Simulation summary

Compound & Space group & Functional & Remark & Calculated onset above band gap [eV] & Onset of direct absorption at 10 per μm [eV] & Direct absorption at 589 nm [per μm] & Efficiency of an ideal solar cell 0.5 μm thick by direct absorption [%] \\
\hline
PbSnO4 & Cmmm & r²SCAN shifted to the HSE06 gap & - & 0.75 & 3.13 & 3.7 & 13.4 \\
CeMn2UO8 & I-4 & r²SCAN+U shifted to the HSE06 gap & - & 0.02 & 2.13 & 8.7 & 25.4 \\
Mg2Ga2SeS4 & P-3m1 & r²SCAN+rVV10 shifted to the HSE06 gap & - & 1.30 & 3.77 & 0.28 & 11.5 \\
SiP$_{2}$Se$_{6}$ & R3 & r²SCAN+rVV10 shifted to the HSE06 gap & - & 0.22 & 2.36 & 2.0 & 20.7 \\
LuTiO3 & Pnma & r²SCAN+U shifted to the HSE06 gap & - & 0.21 & 2.55 & 0.00 & 11.4 \\
AuFrPo$_{2}$ & P4/mbm & r²SCAN shifted to the HSE06 gap+SOC & - & 0.75 & 1.15 & 43 & 2.4 \\
LiSr2OsN4 & P21/m & r²SCAN shifted to the HSE06 gap & - & 0.00 & 0.86 & 8.2 & 27.4 \\
Tb₇RhBr₁₂ & R3̄ & r²SCAN+rVV10 shifted to the HSE06 gap & 4f levels left out & 0.02 & 0.71 & 14 & 12.8 \\
FeNaSe$_{2}$ & C2/c & r²SCAN shifted to the HSE06 gap & - & 0.16 & 2.40 & 0.00 & 15.0 \\
UBrCl2 & Cmcm & r²SCAN+rVV10 shifted to the HSE06 gap & - & 0.07 & 2.76 & 0.00 & 12.6 \\
Ca$_{3}$AsP & C2/c & r²SCAN+rVV10 shifted to the HSE06 gap & - & 0.29 & 2.39 & 1.1 & 20.0 \\
CoMn$_{2}$Fe$_{3}$P$_{6}$O$_{24}$ & P1 & r²SCAN+U shifted to the HSE06 gap & - & 0.10 & 2.59 & 0.00 & 14.8 \\
Ga$_{2}$Mn$_{2}$Se$_{5}$ & P$\bar{3}$m1 & r²SCAN+rVV10 shifted to the HSE06 gap & - & 0.90 & 2.60 & 3.0 & 10.7 \\
Tl$_{5}$Ag$_{3}$P$_{4}$S$_{12}$ & C2/c & r²SCAN+rVV10 shifted to the HSE06 gap & - & 0.23 & 3.41 & 0.00 & 7.5 \\
CsAuPaTe3 & Cmcm & r²SCAN+rVV10 shifted to the HSE06 gap & - & 0.08 & 2.91 & 1.7 & 20.8 \\
Cs$_{5}$AsSe$_{4}$Cl$_{2}$ & Amm2 & r²SCAN+rVV10 shifted to the HSE06 gap & - & 0.47 & 3.32 & 0.00 & 6.4 \\